DFT results

* YCrNi4 (F-43m): rMS-RPBEl cell volume (Z = 4) 330.5 Å³
* Y₈CoAl₇W₈O₄₈ (P1, no. 1): r2SCAN+rVV10 cell volume (72 atoms) 785.5 Å³